Computed values

DFT (r2SCAN) gives Sc2IrAl3 (P6_3/mmc, no. 194) a net magnetic moment of 0.05 μB per atom.
sX-LDA predicts that CuGeF6 (P-1, no. 2) (-1% equibiaxial strain in (001)) has a net magnetic moment of 0.12 μB per atom.
r2SCAN+rVV10 gives Tl3Ca2UTe6 (C2/m, no. 12) a net magnetic moment of 0.00 μB per atom.
vdW-DF3-opt2 gives CaMoO3 (Pnma) a net magnetic moment of 0.00 μB per atom.
DFT (r2SCAN) gives BaCu2BS4 (I-42m, no. 121) a net magnetic moment of 0.07 μB per atom.
hybrid DFT (HSE06) gives Be2SiC2 (P4_2/nmc, no. 137) a net magnetic moment of 0.00 μB per atom.
HSE06+D3 predicts that zincblende GeSi (F-43m, no. 216) has a net magnetic moment of 0.00 μB per atom.
DFT (LDA) predicts that FePd2Be3 (P4/mmm, no. 123) (remark: the magnetic order is undecided) has a net magnetic moment of 0.00 μB per atom.
DFT (r2SCAN) predicts that Ti29TaN31 (P3m1, no. 156) (remark: the magnetic order is undecided) has a net magnetic moment of 0.00 μB per atom.
r2SCAN+U+rVV10 predicts that PdCrBr6 (C2/m, no. 12) has a net magnetic moment of 0.00 μB per atom.
DFT (r2SCAN) gives Sc4FeIr3 (I4/mmm) a net magnetic moment of 0.00 μB per atom.
DFT (r2SCAN) gives Cr3CN (Cmcm, no. 63) a net magnetic moment of 0.00 μB per atom.
DFT (LDA) gives CoPtAl2 (P21) a net magnetic moment of 0.00 μB per atom.
hybrid DFT (HSE06) predicts that Fe2Pt3Co (C2/m, no. 12) has a net magnetic moment of 1.75 μB per atom.
r2SCAN+rVV10 predicts that UC10O2N2H10Cl4 (P-1, no. 2) has a net magnetic moment of 0.00 μB per atom.
DFT (PBEsol) gives Li2MoF6 (P312) (-1.5% biaxial strain in the (0001) plane) a net magnetic moment of 0.22 μB per atom.
r2SCAN+U gives CeNp3O8 (Cmmm, no. 65) a net magnetic moment of 0.75 μB per atom.
r2SCAN+rVV10 gives YbYSe3 (Cmcm, no. 63) a net magnetic moment of 0.00 μB per atom.
DFT (r2SCAN) predicts that Pb2HfReO6 (C2/m) has a net magnetic moment of 0.00 μB per atom.
DFT (r2SCAN) gives La12YMg3 (P4/mmm, no. 123) a net magnetic moment of 0.00 μB per atom.
DFT (r2SCAN) gives Tl2Cu2NpS4 (C2/m, no. 12) a net magnetic moment of 0.33 μB per atom.
r2SCAN+D3(BJ) gives ZrTiVS6 (P3m1, no. 156) (cell parameters taken from ZrTiSnS6) a net magnetic moment of 0.11 μB per atom.
DFT (r2SCAN) gives Co2ZnGa (P4/mmm) a net magnetic moment of 0.00 μB per atom.
DFT (r2SCAN) predicts that Hf3Fe8Ga (R3m, no. 160) has a net magnetic moment of 1.28 μB per atom.